r2SCAN+U run on Cs2TlCrF6 (#225) finished: Cr 3d PDOS per atom integrated over occupied states = 3.9, VBM-referenced center of mass of the occupied Cr 3d partial DOS = -1.84 eV, F 2p PDOS per atom integrated over occupied states = 5.7, VBM-referenced center of mass of the occupied F 2p partial DOS = -3.32 eV
r2SCAN+U run on Mg30ZnFeO32 (#123) finished: Zn 3d PDOS per atom integrated over occupied states = 9.9, VBM-referenced center of mass of the occupied Zn 3d partial DOS = -6.00 eV, Fe 3d PDOS per atom integrated over occupied states = 6.2, VBM-referenced center of mass of the occupied Fe 3d partial DOS = -3.40 eV, O 2p PDOS per atom integrated over occupied states = 5.5, VBM-referenced center of mass of the occupied O 2p partial DOS = -3.86 eV